First-principles data

1. CuNb2F14 (C2): r2SCAN+rVV10 (remark: the magnetic order is undecided) largest atomic moment 0.59 μB, magnetisation 0.05 T, lead of parallel spins over the best other order 0.0 meV per magnetic atom
2. LaLuS3 (Cmcm): r2SCAN shifted to the HSE06 gap calculated onset above band gap 1.13 eV, onset of direct absorption at 10 per μm 3.60 eV, direct absorption at 589 nm 0.027 per μm, efficiency of an ideal solar cell 0.5 μm thick by direct absorption 6.0 %
3. Ga₄CuCa (Cmcm): r²SCAN interband ε2 (3 eV) 13, interband ε2 (5 eV) 5.0
4. AuPd₂SrGe (P4/nmm): r²SCAN field gradient Vzz (Sr) -0.84 ×10²¹ V/m², field gradient's asymmetry (Sr) 0.00, quadrupole coupling size (Sr) 6.19 MHz, highest NQR line (Sr) 1.03 MHz, field gradient Vzz (Pd) 2.65 ×10²¹ V/m²
5. InAg₂SbO₆ (Pn-3): r2SCAN+rVV10 density 7.58 g/cm³, energy above competing phases 38 meV/atom, cohesive energy 4.00 eV/atom, states at Fermi level 0.54 per eV per atom
6. CuPtPdSb (F-43m): r²SCAN electrons per atom (filled shells, Pd 4d) 9.4, band centre from the Fermi level (filled shells, Pd 4d) -3.27 eV, electrons per atom (filled shells, Pt 5d) 9.2, band centre from the Fermi level (filled shells, Pt 5d) -3.57 eV, electrons per atom (filled shells, Cu 3d) 9.8, band centre from the Fermi level (filled shells, Cu 3d) -2.51 eV
7. Hf₂CrTl₂S₆ (C2/m): r²SCAN formation energy -1.3 eV/atom
8. InScS₃ (Cmc2₁), vacancy on the Sc sublattice: HSE06 transition level above valence band (+1/-1) 0.83 eV, transition level below conduction band (+1/-1) 1.84 eV, transition level above valence band (-1/-3) 1.36 eV, transition level below conduction band (-1/-3) 1.31 eV
9. Ru₂GaSr₆O₁₂ (C2/m): r²SCAN density 5.72 g/cm³
10. MgB₂O₄ (Pbcn), at a temperature of 300 K: r²SCAN lattice thermal conductivity 6.7 W/(m K), isotopically pure lattice thermal conductivity 7.0 W/(m K), lattice thermal conductivity in 100 nm grains 5.9 W/(m K), lattice thermal diffusivity 2.7 mm²/s, isochoric heat capacity 2.43 MJ/(m³ K), heat capacity weighted anharmonic linewidth percent of frequency 2.1
11. RuSe₂ (Pa-3), S substitutional on Se, at the chemical potential limit most favorable to the defect: r2SCAN with HSE06 band edges formation energy with Fermi level at valence band top (charge 0) 0.21 eV
12. AgCu₃Cl₄ (I-42m): OFR2 volume 20 Å³/atom